DFT results

Compound  Space group  Method  Remark  Result
CdIn2GeN4  I-42m  r2SCAN with spin–orbit coupling  The undoped crystal's own electrons and holes change the coefficient by 10 μV/K or more up to 10¹⁹ per cm³ at 600 K and up to 10²⁰ at 900 K, and the second set's often at heavier doping and lower temperature too. Those values, of which some even have their sign reversed, hang on the gap, and on giving electrons and holes the same relaxation time. r2SCAN usually makes a gap too narrow. HSE06 gives these bands a gap of 1.16 eV  undoped thermopower at 300 K with ∇T along a -622 uV/K; undoped thermopower at 600 K with ∇T along a -275 uV/K; undoped thermopower at 900 K with ∇T along a -176 uV/K; Seebeck tensor component Scc at 300 K without doping -587 uV/K; Seebeck tensor component Scc at 600 K without doping -292 uV/K; Seebeck tensor component Scc at 900 K without doping -190 uV/K
YbZnSn  P63mc  r2SCAN with spin–orbit coupling  The undoped crystal's own electrons and holes change the coefficient by 10 μV/K or more up to 10²¹ per cm³ at 300 K, up to 10²¹ at 600 K and up to 10²¹ at 900 K, and the second set's often at heavier doping and lower temperature too. Those values, of which some even have their sign reversed, hang on the overlap, and on giving electrons and holes the same relaxation time. r2SCAN can close a real gap  undoped Seebeck coefficient at 300 K -58 uV/K; undoped Seebeck coefficient at 600 K -68 uV/K; undoped Seebeck coefficient at 900 K -67 uV/K
In2SnS  I-42d  HSE06 with spin–orbit coupling  -  undoped Seebeck coefficient at 300 K -328 uV/K; undoped Seebeck coefficient at 600 K -162 uV/K; undoped Seebeck coefficient at 900 K -123 uV/K
γ-ErH3  -  r2SCAN with spin–orbit coupling  The undoped crystal's own electrons and holes change the coefficient by 10 μV/K or more up to 10¹⁹ per cm³ at 300 K, up to 10²⁰ at 600 K and up to 10²⁰ at 900 K, and the second set's often at heavier doping and lower temperature too. Those values hang on the gap, and on giving electrons and holes the same relaxation time. r2SCAN can close a real gap. In the DFT code and without spin-orbit coupling, HSE06 gives these bands a gap of 0.15 eV  undoped thermopower at 300 K with ∇T along a 1 uV/K; undoped thermopower at 600 K with ∇T along a 2 uV/K; undoped thermopower at 900 K with ∇T along a 3 uV/K; Seebeck tensor component Scc at 300 K without doping 16 uV/K; Seebeck tensor component Scc at 600 K without doping 22 uV/K; Seebeck tensor component Scc at 900 K without doping 24 uV/K
SrAg2Se2  P-3m1  HSE06 with spin–orbit coupling  -  undoped Seebeck coefficient at 900 K -546 uV/K
CaMg2P2  P-3m1  r2SCAN with spin–orbit coupling  -  undoped thermopower at 900 K with ∇T along a -647 uV/K; Seebeck tensor component Scc at 900 K without doping 638 uV/K
Cu3AsSeS3  Cm  r2SCAN with spin–orbit coupling  The undoped crystal's own electrons and holes change the coefficient by 10 μV/K or more up to 10²⁰ per cm³ at 300 K, up to 10²¹ at 600 K and up to 10²¹ at 900 K, and the second set's often at heavier doping and lower temperature too. Those values hang on the overlap, and on giving electrons and holes the same relaxation time. r2SCAN can close a real gap. HSE06 gives these bands a gap of 0.39 eV  undoped Seebeck coefficient at 300 K 34 uV/K; undoped Seebeck coefficient at 600 K 45 uV/K; undoped Seebeck coefficient at 900 K 51 uV/K
La2AuAs2O  C2/m  HSE06 with spin–orbit coupling  -  undoped Seebeck coefficient at 300 K -122 uV/K; undoped Seebeck coefficient at 600 K -45 uV/K; undoped Seebeck coefficient at 900 K -13 uV/K
CoB  Pnma  r2SCAN with spin–orbit coupling  The undoped crystal's own electrons and holes change the coefficient by 10 μV/K or more up to 10²¹ per cm³ at 300 K, up to 10²¹ at 600 K and up to 10²¹ at 900 K, and the second set's often at heavier doping and lower temperature too. Those values, of which some even have their sign reversed, hang on the overlap, and on giving electrons and holes the same relaxation time. r2SCAN can close a real gap. HSE06 gives these bands a gap of 0.11 eV  undoped Seebeck coefficient at 300 K 3 uV/K; undoped Seebeck coefficient at 600 K -9 uV/K; undoped Seebeck coefficient at 900 K -26 uV/K
chalcopyrite BeGeP2  -  HSE06 with spin–orbit coupling  -  undoped Seebeck coefficient at 900 K 105 uV/K
Ba3As2P  P-62m  r2SCAN with spin–orbit coupling  The undoped crystal's own electrons and holes change the coefficient by 10 μV/K or more up to 10¹⁸ per cm³ at 600 K and up to 10²⁰ at 900 K, and the second set's often at heavier doping and lower temperature too. Those values, of which some even have their sign reversed, hang on the gap, and on giving electrons and holes the same relaxation time. r2SCAN usually makes a gap too narrow. HSE06 gives these bands a gap of 0.91 eV  undoped Seebeck coefficient at 300 K -629 uV/K; undoped Seebeck coefficient at 600 K -477 uV/K; undoped Seebeck coefficient at 900 K -363 uV/K
Cu3NbSe3S  R3m  r2SCAN with spin–orbit coupling  -  undoped thermopower at 900 K with ∇T along a 48 uV/K; Seebeck tensor component Scc at 900 K without doping 146 uV/K
Bi4SeS5  C2/m  HSE06 with spin–orbit coupling  -  intrinsic thermopower along the most conductive direction at 300 K -585 uV/K; intrinsic thermopower along the most conductive direction at 600 K -327 uV/K; intrinsic thermopower along the most conductive direction at 900 K -236 uV/K; Seebeck coeff. (intrinsic, 2nd most conductive direction, 300 K) -577 uV/K; Seebeck coeff. (intrinsic, 2nd most conductive direction, 600 K) -355 uV/K; Seebeck coeff. (intrinsic, 2nd most conductive direction, 900 K) -275 uV/K
naumannite (Ag2Se)  -  r2SCAN with spin–orbit coupling  The undoped crystal's own electrons and holes change the coefficient by 10 μV/K or more up to 10²⁰ per cm³ at 300 K, up to 10²⁰ at 600 K and up to 10²¹ at 900 K, and the second set's often at heavier doping and lower temperature too. Those values, of which some even have their sign reversed, hang on the overlap, and on giving electrons and holes the same relaxation time. r2SCAN can close a real gap. HSE06 gives these bands no gap  Seebeck tensor component Scc at 300 K without doping -51 uV/K; Seebeck tensor component Scc at 600 K without doping -62 uV/K; Seebeck tensor component Scc at 900 K without doping -64 uV/K
monoclinic InSe  -  HSE06 with spin–orbit coupling  -  intrinsic thermopower along the most conductive direction at 900 K -201 uV/K; Seebeck coeff. (intrinsic, 2nd most conductive direction, 900 K) -145 uV/K; thermoelectric power of the undoped crystal along its least conducting principal axis at 900 K -294 uV/K
Sn3TeS8  R-3m  r2SCAN with spin–orbit coupling  The undoped crystal's own electrons and holes change the coefficient by 10 μV/K or more up to 10¹⁹ per cm³ at 600 K and up to 10¹⁹ at 900 K, and the second set's often at heavier doping and lower temperature too. Those values, of which some even have their sign reversed, hang on the gap, and on giving electrons and holes the same relaxation time. r2SCAN usually makes a gap too narrow. HSE06 gives these bands a gap of 0.96 eV  undoped Seebeck coefficient at 300 K -271 uV/K; undoped Seebeck coefficient at 600 K -148 uV/K; undoped Seebeck coefficient at 900 K -112 uV/K
rock-salt SnS  Fm-3m  r2SCAN with spin–orbit coupling  The undoped crystal's own electrons and holes change the coefficient by 10 μV/K or more up to 10¹⁹ per cm³ at 300 K, up to 10²⁰ at 600 K and up to 10²⁰ at 900 K, and the second set's often at heavier doping and lower temperature too. Those values, of which some even have their sign reversed, hang on the gap, and on giving electrons and holes the same relaxation time. r2SCAN usually makes a gap too narrow. HSE06 gives these bands a gap of 0.15 eV  undoped Seebeck coefficient at 300 K -51 uV/K; undoped Seebeck coefficient at 600 K -32 uV/K; undoped Seebeck coefficient at 900 K -18 uV/K
Ca2LaAgSe4  P2/m  HSE06 with spin–orbit coupling  -  undoped Seebeck coefficient at 900 K -496 uV/K
cubic K2PtBr6  Fm-3m  r2SCAN with spin–orbit coupling  The undoped crystal's own electrons and holes change the coefficient by 10 μV/K or more up to 10¹⁸ per cm³ at 900 K, and the second set's often at heavier doping and lower temperature too. Those values hang on the gap, and on giving electrons and holes the same relaxation time. r2SCAN usually makes a gap too narrow. HSE06 gives these bands a gap of 1.94 eV  undoped Seebeck coefficient at 600 K -630 uV/K; undoped Seebeck coefficient at 900 K -469 uV/K
Ba2InSbSe5  Cmc21  r2SCAN with spin–orbit coupling  The undoped crystal's own electrons and holes change the coefficient by 10 μV/K or more up to 10¹⁸ per cm³ at 900 K, and the second set's often at heavier doping and lower temperature too. Those values hang on the gap, and on giving electrons and holes the same relaxation time. r2SCAN usually makes a gap too narrow. HSE06 gives these bands a gap of 1.45 eV  undoped Seebeck coefficient at 600 K -356 uV/K; undoped Seebeck coefficient at 900 K -233 uV/K
Ag2InGaTe4  I-4  r2SCAN with spin–orbit coupling  The undoped crystal's own electrons and holes change the coefficient by 10 μV/K or more up to 10¹⁸ per cm³ at 600 K and up to 10¹⁹ at 900 K, and the second set's often at heavier doping and lower temperature too. Those values hang on the gap, and on giving electrons and holes the same relaxation time. r2SCAN usually makes a gap too narrow. HSE06 gives these bands a gap of 0.93 eV  undoped Seebeck coefficient at 300 K -633 uV/K; undoped Seebeck coefficient at 600 K -319 uV/K; undoped Seebeck coefficient at 900 K -206 uV/K
PbPdO2  Imma  r2SCAN with spin–orbit coupling  The undoped crystal's own electrons and holes change the coefficient by 10 μV/K or more up to 10¹⁹ per cm³ at 300 K, up to 10²⁰ at 600 K and up to 10²⁰ at 900 K, and the second set's often at heavier doping and lower temperature too. Those values hang on the overlap, and on giving electrons and holes the same relaxation time. r2SCAN can close a real gap. HSE06 gives these bands a gap of 0.94 eV  undoped thermopower at 300 K with ∇T along a 37 uV/K; undoped thermopower at 600 K with ∇T along a 28 uV/K; undoped thermopower at 900 K with ∇T along a 11 uV/K; Seebeck coefficient along b at zero doping and T = 300 K 39 uV/K; Seebeck coefficient along b at zero doping and T = 600 K 16 uV/K; Seebeck coefficient along b at zero doping and T = 900 K 3 uV/K
SrCuAs  P63/mmc  r2SCAN with spin–orbit coupling  The undoped crystal's own electrons and holes change the coefficient by 10 μV/K or more up to 10¹⁹ per cm³ at 300 K, up to 10¹⁹ at 600 K and up to 10²⁰ at 900 K, and the second set's often at heavier doping and lower temperature too. Those values hang on the gap, and on giving electrons and holes the same relaxation time. r2SCAN usually makes a gap too narrow. HSE06 gives these bands a gap of 0.49 eV  undoped Seebeck coefficient at 300 K 60 uV/K; undoped Seebeck coefficient at 600 K 57 uV/K; undoped Seebeck coefficient at 900 K 51 uV/K
BaAg2SiSe4  I222  r2SCAN with spin–orbit coupling  The undoped crystal's own electrons and holes change the coefficient by 10 μV/K or more up to 10¹⁸ per cm³ at 900 K, and the second set's often at heavier doping and lower temperature too. Those values hang on the gap, and on giving electrons and holes the same relaxation time. r2SCAN usually makes a gap too narrow. HSE06 gives these bands a gap of 1.23 eV  undoped Seebeck coefficient at 600 K -163 uV/K; undoped Seebeck coefficient at 900 K -106 uV/K